DFT results

At the r2SCAN+U and HSE06 level, FeMnY₂O₆ in P2₁/c shows a highest polar LO phonon frequency of 707 1/cm. At the r2SCAN and HSE06 level, Cr₃AlMn₂S₈ in R-3m shows a highest polar LO phonon frequency of 409 1/cm. At the r2SCAN+rVV10 and HSE06 level, RuCu₂O₅ in P4mm shows a highest polar LO phonon frequency of 1030 1/cm. According to r2SCAN+U and HSE06, V₃TiO₈ in Cc has a highest polar LO phonon frequency of 984 1/cm. At the DFT-r2SCAN level, PbBaGeO₄ in P2₁2₁2₁ shows a highest polar LO phonon frequency of 790 1/cm. At the DFT-r2SCAN level, InCu₂BSe₄ in I-4 shows a highest polar LO phonon frequency of 531 1/cm. According to DFT-r2SCAN, Sr₄LaO₁₀B₃ in Cm has a highest polar LO phonon frequency of 1323 1/cm. According to DFT-r2SCAN, BeHgS₂ in Pmn2₁ has a highest polar LO phonon frequency of 590 1/cm. At the DFT-r2SCAN level, half-Heusler IrTaGe shows a highest polar LO phonon frequency of 246 1/cm. At the DFT-r2SCAN level, SnF₄ (tin(IV) fluoride) in I4₁/amd shows a highest polar LO phonon frequency of 597 1/cm. At the r2SCAN and r2SCAN+rVV10 level, Cd₅TeSe₄ in P3m1 shows a highest polar LO phonon frequency of 202 1/cm. According to DFT-r2SCAN, GaTaO₄ (gallium tantalate) in C2/m has a highest polar LO phonon frequency of 1029 1/cm. At the r2SCAN+U and HSE06 level, VMg₂F₆ in P4₂/mnm shows a highest polar LO phonon frequency of 602 1/cm. At the DFT-r2SCAN level, TiAlYO₅ in Pbam shows a highest polar LO phonon frequency of 866 1/cm. At the r2SCAN and r2SCAN+rVV10 level, Sr₆N₂Te₃ in R-3c shows a highest polar LO phonon frequency of 463 1/cm. According to DFT-r2SCAN, SnSbF₅ in Cc has a highest polar LO phonon frequency of 615 1/cm. At the DFT-r2SCAN level, ThSO₆H₂ in Pnma shows a highest polar LO phonon frequency of 3737 1/cm. According to r2SCAN and r2SCAN+rVV10, In₄ZnP₄S in R3m has a highest polar LO phonon frequency of 366 1/cm. According to DFT-r2SCAN, HfCu₂Te₂S in C2/m has a highest polar LO phonon frequency of 307 1/cm. According to r2SCAN and r2SCAN+rVV10, SnBa₄P₄ in P4₂/nmc has a highest polar LO phonon frequency of 327 1/cm. At the DFT-r2SCAN level, CaAs₂O₆ in P-31m shows a highest polar LO phonon frequency of 786 1/cm. According to DFT-r2SCAN, Cu₃CsO₂ in P-3m1 has a highest polar LO phonon frequency of 640 1/cm. At the r2SCAN+U and HSE06 level, Sr2Co(SeO3)3 in P-1 shows a highest polar LO phonon frequency of 849 1/cm.